First-principles data

crystal  space group  case  observed  theory  remark  result
barium manganese zirconium oxide (Ba2MnZrO6)  Fm-3m  -  -  r²SCAN+U  -  root-mean-square displacement of Ba along one axis at 0 K 0.033 Å; root-mean-square displacement of Mn along one axis at 0 K 0.034 Å; root-mean-square displacement of Zr along one axis at 0 K 0.031 Å; root-mean-square displacement of O along one axis at 0 K 0.056 Å
Mg3Pd12Sn intermetallic  P4/mmm  -  -  DFT (r2SCAN)  -  average QTAIM charge of Mg 1.62 e; average QTAIM charge of Pd -0.48 e; average QTAIM charge of Sn 0.90 e
zinc-blende gallium arsenide  -  -  band gap = 1.42 eV (cubic, direct)  HSE06+D3  -  calculated bandgap energy 1.61 eV
alpha-germanium telluride  R3m  Nb at the Ge position (NbGe)  -  r²SCAN+rVV10 with HSE06 band edges  -  zero-phonon transition energy for electron capture by the q = +1 defect 0.54 eV; dFC (electron capture, initial charge state +1) 0.10 eV; Eem (radiative e⁻ capture, initial charge +1) 0.44 eV; PL FWHM (300 K, electron capture, initial charge +1) 0.17 eV
RbSc5Te7Se  Cm  -  -  SOGGA  doubtful: it includes the strain energy of another functional's geometry  energy relative to the composition-weighted average of RbSc5Te8 and RbSc5Se8 in their C2/m forms -2.511 meV/atom
calcium hafnium zirconium arsenide (Ca3HfZr2As6)  C2/m  -  -  DFT (r2SCAN)  -  electric field gradient (EFG) Vzz at hafnium nuclei -5.06 ×10²¹ V/m²; ηQ(Hf) 0.00; Hf quadrupolar coupling constant CQ (absolute value) 413 MHz; Hf NQR frequency ν_NQR (highest line) 88.4 MHz; electric field gradient (EFG) Vzz at zirconium nuclei -1.98 ×10²¹ V/m²; ηQ(Zr) 0.00
CoPt3O6  Cmmm  at 300 K  -  r²SCAN+U  -  frequency at 50% cumulative lattice thermal conductivity for 100 nm grains 114 cm⁻¹; frequency at 90% cumulative lattice thermal conductivity for 100 nm grains 245 cm⁻¹
lithium europium manganese nitride (Li3EuMnN3)  R-3  -  -  DFT (r2SCAN)  -  electric field gradient (EFG) Vzz at nitrogen nuclei -1.13 ×10²¹ V/m²; ηQ(N) 0.19; N quadrupolar coupling constant CQ (absolute value) 0.558 MHz; N NQR frequency ν_NQR (highest line) 0.445 MHz